Computed values

1. Cu3Ag4 (space group No. 107): DFT-r2SCAN states at the Fermi level per eV per atom of its element (Cu 3d) 0.087, states at the Fermi level per eV per atom of its element (Ag 4d) 0.044
2. Mg2ZrTa3N6 (space group No. 12): DFT-r2SCAN states at the Fermi level per eV per atom of its element (Zr 4d) 0.30, states at the Fermi level per eV per atom of its element (Ta 5d) 0.69, states at the Fermi level per eV per atom of its element (N 2p) 0.11
3. ordered ScAs0.75P0.25 (space group No. 65): DFT-r2SCAN states at the Fermi level per eV per atom of its element (Sc 3d) 0.13, states at the Fermi level per eV per atom of its element (As 4s) 0.00, states at the Fermi level per eV per atom of its element (As 4p) 0.081, states at the Fermi level per eV per atom of its element (P 3p) 0.069
4. Ag3MnCl8 (space group No. 12): r²SCAN+U+rVV10 states at the Fermi level per eV per atom of its element (Ag 4d) 0.48, states at the Fermi level per eV per atom of its element (Mn 3d) 0.18, states at the Fermi level per eV per atom of its element (Cl 3p) 0.38
5. ZrMnIr2 (space group No. 123): DFT-r2SCAN states at the Fermi level per eV per atom of its element (Zr 4d) 0.20, states at the Fermi level per eV per atom of its element (Mn 3d) 0.20, states at the Fermi level per eV per atom of its element (Ir 5d) 0.23
6. Ba8As5Se (space group No. 82): r²SCAN+rVV10 states at the Fermi level per eV per atom of its element (Ba 5d) 0.26, states at the Fermi level per eV per atom of its element (As 4s) 0.006, states at the Fermi level per eV per atom of its element (As 4p) 1.73, states at the Fermi level per eV per atom of its element (Se 4p) 0.097
7. YMgAu2 (space group No. 123): DFT-r2SCAN states at the Fermi level per eV per atom of its element (Y 4d) 0.75, states at the Fermi level per eV per atom of its element (Au 5d) 0.066
8. Ba4PtAg3 (space group Pmm2): DFT-r2SCAN states at the Fermi level per eV per atom of its element (Ba 5d) 0.89, states at the Fermi level per eV per atom of its element (Pt 5d) 0.14, states at the Fermi level per eV per atom of its element (Ag 4d) 0.026
9. ZrNb2Sb (space group Cmcm): DFT-r2SCAN states at the Fermi level per eV per atom of its element (Zr 4d) 0.72, states at the Fermi level per eV per atom of its element (Nb 4d) 0.62, states at the Fermi level per eV per atom of its element (Sb 5s) 0.013, states at the Fermi level per eV per atom of its element (Sb 5p) 0.11
10. BaFe3Ge2 (space group P63/mmc): DFT-r2SCAN states at the Fermi level per eV per atom of its element (Ba 5d) 0.67, states at the Fermi level per eV per atom of its element (Fe 3d) 0.76, states at the Fermi level per eV per atom of its element (Ge 4s) 0.025, states at the Fermi level per eV per atom of its element (Ge 4p) 0.30
11. AuAsTe (space group No. 8): r²SCAN+rVV10 states at the Fermi level per eV per atom of its element (Au 5d) 0.099, states at the Fermi level per eV per atom of its element (As 4s) 0.027, states at the Fermi level per eV per atom of its element (As 4p) 0.30, states at the Fermi level per eV per atom of its element (Te 5s) 0.023, states at the Fermi level per eV per atom of its element (Te 5p) 0.43
12. CaY2AlN (space group No. 123): DFT-r2SCAN states at the Fermi level per eV per atom of its element (Ca 3d) 0.081, states at the Fermi level per eV per atom of its element (Y 4d) 0.16, states at the Fermi level per eV per atom of its element (Al 3p) 0.11, states at the Fermi level per eV per atom of its element (N 2p) 0.003
13. Ca8CuAg2 (space group No. 8): DFT-r2SCAN states at the Fermi level per eV per atom of its element (Ca 3d) 0.66, states at the Fermi level per eV per atom of its element (Cu 3d) 0.049, states at the Fermi level per eV per atom of its element (Ag 4d) 0.028
14. Ag3RuF8 (space group No. 21): DFT-r2SCAN states at the Fermi level per eV per atom of its element (Ag 4d) 0.20, states at the Fermi level per eV per atom of its element (Ru 4d) 0.52, states at the Fermi level per eV per atom of its element (F 2p) 0.059
15. MnPt4Zn5 (space group Pmma): DFT-r2SCAN states at the Fermi level per eV per atom of its element (Mn 3d) 0.54, states at the Fermi level per eV per atom of its element (Pt 5d) 0.25, states at the Fermi level per eV per atom of its element (Zn 3d) 0.010
16. YMg2Pt4Al (space group No. 166): DFT-r2SCAN states at the Fermi level per eV per atom of its element (Y 4d) 0.47, states at the Fermi level per eV per atom of its element (Pt 5d) 0.22, states at the Fermi level per eV per atom of its element (Al 3p) 0.34